Formula; Symmetry; System; Theory; Electronic thermal conductivity at 300 K [W/(m·K)]
B2 IrAl; Pm-3m; spin-orbit: if heavy; derived from the Boltzmann equation for a metal (on r²SCAN's electron-phonon coupling, with PBEsol's spin-orbit correction); 163